Simulation summary

Ru7Co intermetallic (Fm-3m) by r2SCAN → B0 325 GPa